Computed values

In2GaPBi2 (I-4m2) by DFT-PBEsol => E_f 0.02 eV/atom
Li4PuO5 (I4/m) by r2SCAN+U => E_f -2.45 eV/atom
HfMo3O6 (R-3) by DFT-r2SCAN => E_f -2.30 eV/atom
Na3Sn2Cl7 (Cmc2_1) by r2SCAN+rVV10 => E_f -1.64 eV/atom
Ti6C5 (C2/m) by DFT-r2SCAN => E_f -0.98 eV/atom
TaZrInAl (P4mm) by DFT-r2SCAN => E_f -0.25 eV/atom
IrIn2Sn2 (Aea2), superlattice with 1/1 periodicity by DFT (LDA) (remark: doubtful: it includes the strain energy of another functional's geometry) => E_f -0.16 eV/atom
NiPtGe4 (P2/m), superlattice with 1/1 periodicity by SevenNet-0 (machine-learned potential) => E_f -0.27 eV/atom
LuCuGe (P6_3/mmc) by PET-OMAD-S (machine-learned potential) => E_f -0.64 eV/atom
Cs3SO4H (P-43m) by SevenNet-l3i5 (machine-learned potential) => E_f -1.45 eV/atom
Ba3As2Si2 (Immm) by PET-OMat-S (machine-learned potential) => E_f -0.61 eV/atom
Ba3Ho2P4S16 (Pbcn) by BEEF-vdW => E_f -1.23 eV/atom
Sc2PtCuAl4 (Amm2) by DFT (LDA) (remark: doubtful: it includes the strain energy of another functional's geometry) => E_f -0.73 eV/atom
Fe5Ni3 (Cmmm) by MACE-MPA-0 (machine-learned potential) => E_f 0.00 eV/atom
Ba2La2AgAuSe2Te4 (Amm2) by PET-OMAD-S (machine-learned potential) => E_f -1.36 eV/atom
In6P4SbAs (C222) by DFT-HSE06 => E_f -0.30 eV/atom
AlIn5As6 (P-31m) by MS1 => E_f -0.02 eV/atom
WGe2 (I4/mmm) by DFT (LDA) => E_f -0.04 eV/atom
TiNi5Pt6 (Cmmm) by DFT-r2SCAN => E_f -0.37 eV/atom
LaYCu4Si4 (Cmmm) by DFT-HSE06 => E_f -0.62 eV/atom
K2ZrBr5Cl (I4mm) by DFT-r2SCAN => E_f -1.99 eV/atom
SrCaBiAmO6 (P-1) by DFT-r2SCAN => E_f -2.53 eV/atom
OsOCl4 (I4/m) by r2SCAN+rVV10 => E_f -0.73 eV/atom
SbSeCl9 (P2_1/m) by r2SCAN+rVV10 => E_f -0.75 eV/atom
MgZn2O3 (Imm2) by r2SCAN+rVV10 => E_f -2.06 eV/atom
Rb2Pt3PuO12 (R-3m) by DFT-r2SCAN => E_f -1.22 eV/atom
népouite (nickel silicate hydroxide) (P31m) by r2SCAN+U+rVV10 => E_f -1.84 eV/atom
LaPt2P2 (P4/nmm) by DFT-r2SCAN => E_f -1.14 eV/atom
Mg4In5Sn (P4/mmm) by DFT-r2SCAN => E_f -0.08 eV/atom
SrLaRh2Ga4 (Amm2) by DFT-r2SCAN => E_f -0.73 eV/atom
SrSc2In3 (P4/mmm) by DFT-r2SCAN => E_f -0.51 eV/atom
NaCo3Ge4 (R-3m) by DFT-r2SCAN => E_f -0.03 eV/atom